First-principles data

| crystal | symmetry | theory | elastic constant C44 [GPa] | elastic constant C55 [GPa] | elastic constant C66 [GPa] | elastic constant C15 [GPa] | elastic constant C25 [GPa] | elastic constant C35 [GPa] |
|---|---|---|---|---|---|---|---|---|
| monoclinic NH4Zn(NH3)PO4 | No. 14 | r2SCAN+rVV10 | 14.6 | 21.9 | 19.5 | -0.8 | -5.1 | 5.4 |